1. NiRh2Te4 in #227: DFT (r2SCAN) unit-cell volume 1277 Å³, number of atoms in the cell 56, volume per atom 22.81 Å³
2. tetragonal gamma-LiAlO2: hybrid DFT (HSE06) unit-cell volume (16 atoms) 166.6 Å³
3. Zr2ZnP in Amm2: DFT (r2SCAN) cell volume 140.9 Å³, number of atoms in the cell 8
4. CsPbBr3 in P4/mbm: DFT-PBEsol unit cell volume 392.6 Å³, number of atoms in the cell 10, volume per atom 39.26 Å³
5. RbO in #64: DFT (LDA) volume of the unit cell 327.7 Å³, number of atoms in the cell 16, volume per atom 20.48 Å³
6. H3BOF4 in #9: DFT-PBE conventional cell volume 464.0 Å³, number of formula units Z 4
7. Cu4Te5O12Cl4 in P4/n: DFT (r2SCAN) volume of the unit cell 828.5 Å³, number of atoms in the cell 50
8. Fe2Ru5Si in #55: DFT-PBEsol (remark: not the ground state) conventional cell volume 201.1 Å³, number of formula units Z 2